Calculated properties

| Compound | Space group | Method | Result |
|---|---|---|---|
| Au3 In1 Sr2 | Fmmm | r²SCAN | free-carrier plasma energy without interband screening 4.41 eV; minimum unscreened ħω_p over polarizations 3.97 eV; lowest plasmon energy ħω_pl 8.18 eV; −Re(ε)/Im(ε) at a wavelength of 633 nm 0.82; α_s (opaque sample) 36 %; T_lum (film thickness 10 nm) 43 % |
| Al1 Ca1 Pt2 Ti1 | I-4m2 | r²SCAN | free-carrier plasma energy without interband screening 3.33 eV; minimum unscreened ħω_p over polarizations 2.71 eV; lowest plasmon energy ħω_pl 13.29 eV; α_s (opaque sample) 47 %; T_lum (film thickness 10 nm) 26 %; energy width ΔE of the hyperbolic window 0.00 eV |
| Ba2 Pd1 Pt2 | C2/c | r²SCAN | free-carrier plasma energy without interband screening 1.94 eV; minimum unscreened ħω_p over polarizations 1.44 eV; lowest plasmon energy ħω_pl 23.13 eV; α_s (opaque sample) 53 %; T_lum (film thickness 10 nm) 32 %; energy width ΔE of the hyperbolic window 0.00 eV |
| B6 Sc2 Y1 | P6/mmm | r²SCAN | free-carrier plasma energy without interband screening 5.10 eV; minimum unscreened ħω_p over polarizations 4.91 eV; lowest plasmon energy ħω_pl 1.35 eV; spectral width of the transmission window above the plasmon 0.00 eV; α_s (opaque sample) 52 %; T_lum (film thickness 10 nm) 40 % |
| Rh2 Si3 Zr3 | Cmcm | r²SCAN | free-carrier plasma energy without interband screening 3.03 eV; minimum unscreened ħω_p over polarizations 2.97 eV; lowest plasmon energy ħω_pl 18.77 eV; α_s (opaque sample) 49 %; T_lum (film thickness 10 nm) 26 %; energy width ΔE of the hyperbolic window 0.00 eV |
| B12 Ho1 | Fm-3m | r²SCAN | free-carrier plasma energy without interband screening 5.42 eV; lowest plasmon energy ħω_pl 1.56 eV; spectral width of the transmission window above the plasmon 0.00 eV; α_s (opaque sample) 52 %; T_lum (film thickness 10 nm) 47 %; mean imaginary part of the interband dielectric function from 800 to 2500 nm 4.5 |
| Pt1 Rh4 Zn5 | P4/mmm | r²SCAN | free-carrier plasma energy without interband screening 6.22 eV; minimum unscreened ħω_p over polarizations 5.34 eV; lowest plasmon energy ħω_pl 19.30 eV; −Re(ε)/Im(ε) at a wavelength of 633 nm 0.11; α_s (opaque sample) 36 %; T_lum (film thickness 10 nm) 28 % |
| Au9 Ga3 La1 | C2/m | r²SCAN | free-carrier plasma energy without interband screening 4.70 eV; minimum unscreened ħω_p over polarizations 4.32 eV; lowest plasmon energy ħω_pl 11.28 eV; −Re(ε)/Im(ε) at a wavelength of 633 nm 0.85; α_s (opaque sample) 30 %; T_lum (film thickness 10 nm) 29 % |
| RhPd3B2 | C2/m | r²SCAN | free-carrier plasma energy without interband screening 4.39 eV; minimum unscreened ħω_p over polarizations 3.79 eV; −Re(ε)/Im(ε) at a wavelength of 633 nm 0.04; α_s (opaque sample) 43 %; T_lum (film thickness 10 nm) 28 %; energy width ΔE of the hyperbolic window 0.00 eV |
| B3 Ni7 | P6_3mc | r²SCAN | free-carrier plasma energy without interband screening 3.07 eV; minimum unscreened ħω_p over polarizations 2.35 eV; lowest plasmon energy ħω_pl 15.57 eV; −Re(ε)/Im(ε) at a wavelength of 633 nm 0.21; α_s (opaque sample) 39 %; T_lum (film thickness 10 nm) 29 % |
| Mg2Au4ZnAl | R-3m | r²SCAN | free-carrier plasma energy without interband screening 8.39 eV; minimum unscreened ħω_p over polarizations 8.13 eV; lowest plasmon energy ħω_pl 14.56 eV; −Re(ε)/Im(ε) at a wavelength of 633 nm 0.69; α_s (opaque sample) 18 %; T_lum (film thickness 10 nm) 15 % |
| Sc4PTe2S | P2/m | r²SCAN | free-carrier plasma energy without interband screening 3.20 eV; minimum unscreened ħω_p over polarizations 1.91 eV; lowest plasmon energy ħω_pl 17.65 eV; α_s (opaque sample) 57 %; T_lum (film thickness 10 nm) 46 %; energy width ΔE of the hyperbolic window 0.55 eV |
| Al1 Ni1 Pt2 | P4/mmm | r²SCAN | free-carrier plasma energy without interband screening 4.39 eV; minimum unscreened ħω_p over polarizations 4.16 eV; lowest plasmon energy ħω_pl 18.25 eV; −Re(ε)/Im(ε) at a wavelength of 633 nm 0.03; α_s (opaque sample) 38 %; T_lum (film thickness 10 nm) 14 % |
| Co1 Ni1 Pt1 | Imm2 | r²SCAN | free-carrier plasma energy without interband screening 6.05 eV; minimum unscreened ħω_p over polarizations 5.42 eV; −Re(ε)/Im(ε) at a wavelength of 633 nm 0.47; α_s (opaque sample) 29 %; T_lum (film thickness 10 nm) 16 %; energy width ΔE of the hyperbolic window 0.00 eV |
| Ag1 Ga4 Pd1 Y2 | Amm2 | r²SCAN | free-carrier plasma energy without interband screening 3.48 eV; minimum unscreened ħω_p over polarizations 2.98 eV; lowest plasmon energy ħω_pl 13.68 eV; −Re(ε)/Im(ε) at a wavelength of 633 nm 0.02; α_s (opaque sample) 43 %; T_lum (film thickness 10 nm) 24 % |
| As2 Cu1 Rh1 Sr1 | I-4m2 | r²SCAN | free-carrier plasma energy without interband screening 4.10 eV; minimum unscreened ħω_p over polarizations 3.18 eV; lowest plasmon energy ħω_pl 15.10 eV; −Re(ε)/Im(ε) at a wavelength of 633 nm 0.57; α_s (opaque sample) 45 %; T_lum (film thickness 10 nm) 51 % |
| ZnIn2Ga6 | P2/m | r²SCAN | free-carrier plasma energy without interband screening 8.21 eV; minimum unscreened ħω_p over polarizations 7.79 eV; lowest plasmon energy ħω_pl 12.93 eV; −Re(ε)/Im(ε) at a wavelength of 633 nm 1.5; α_s (opaque sample) 13 %; T_lum (film thickness 10 nm) 10 % |
| In1 Pd4 Sc1 | C2/m | r²SCAN | free-carrier plasma energy without interband screening 4.64 eV; minimum unscreened ħω_p over polarizations 4.34 eV; −Re(ε)/Im(ε) at a wavelength of 633 nm 0.20; α_s (opaque sample) 41 %; T_lum (film thickness 10 nm) 27 %; energy width ΔE of the hyperbolic window 0.00 eV |
| Ca2 Pt1 Zn2 | C2/m | r²SCAN | free-carrier plasma energy without interband screening 3.61 eV; minimum unscreened ħω_p over polarizations 3.06 eV; lowest plasmon energy ħω_pl 11.30 eV; −Re(ε)/Im(ε) at a wavelength of 633 nm 0.38; α_s (opaque sample) 37 %; T_lum (film thickness 10 nm) 34 % |
| SrNi2Si2N | I4/mmm | r²SCAN | free-carrier plasma energy without interband screening 3.91 eV; minimum unscreened ħω_p over polarizations 2.64 eV; lowest plasmon energy ħω_pl 16.33 eV; −Re(ε)/Im(ε) at a wavelength of 633 nm 0.13; α_s (opaque sample) 47 %; T_lum (film thickness 10 nm) 51 % |
| P2 Rh1 Ti3 | P-4m2 | r²SCAN | free-carrier plasma energy without interband screening 2.37 eV; minimum unscreened ħω_p over polarizations 1.95 eV; lowest plasmon energy ħω_pl 19.26 eV; α_s (opaque sample) 42 %; T_lum (film thickness 10 nm) 19 %; energy width ΔE of the hyperbolic window 0.00 eV |
| Cu4 Pd8 Sr1 | I4/mmm | r²SCAN | free-carrier plasma energy without interband screening 3.68 eV; lowest plasmon energy ħω_pl 7.66 eV; −Re(ε)/Im(ε) at a wavelength of 633 nm 0.17; α_s (opaque sample) 41 %; T_lum (film thickness 10 nm) 26 %; energy width ΔE of the hyperbolic window 0.00 eV |
| Ba1 Ge1 Mg2 | P4/nmm | r²SCAN | free-carrier plasma energy without interband screening 2.59 eV; minimum unscreened ħω_p over polarizations 1.06 eV; lowest plasmon energy ħω_pl 10.96 eV; α_s (opaque sample) 50 %; T_lum (film thickness 10 nm) 22 %; energy width ΔE of the hyperbolic window 0.07 eV |
| Cd1 In1 Zr2 | Cmmm | r²SCAN | free-carrier plasma energy without interband screening 4.27 eV; minimum unscreened ħω_p over polarizations 3.24 eV; lowest plasmon energy ħω_pl 13.63 eV; α_s (opaque sample) 46 %; T_lum (film thickness 10 nm) 31 %; energy width ΔE of the hyperbolic window 0.00 eV |